At the r2SCAN+U level, Cs2NaCoF6 [C2/m, monoclinic] shows an isochoric molar heat capacity at 50 K of 71 J/(mol K), an isochoric molar heat capacity at 100 K of 137 J/(mol K), an isochoric molar heat capacity at 200 K of 201 J/(mol K), an isochoric molar heat capacity at 298 K of 224 J/(mol K), an isochoric molar heat capacity at 600 K of 242 J/(mol K) and an isochoric molar heat capacity at 1000 K of 247 J/(mol K).
At the r2SCAN meta-GGA level, A-type yttria (Y2O3) [P-3m1, trigonal] shows an isochoric molar heat capacity at 50 K of 15.0 J/(mol K), an isochoric molar heat capacity at 100 K of 43.5 J/(mol K), an isochoric molar heat capacity at 200 K of 82.0 J/(mol K), an isochoric molar heat capacity at 298 K of 100.5 J/(mol K), an isochoric molar heat capacity at 600 K of 117.5 J/(mol K) and an isochoric molar heat capacity at 1000 K of 122.0 J/(mol K). Experimentally, Y2O3 (Ia-3) has a heat capacity of 103.1 J/(mol K).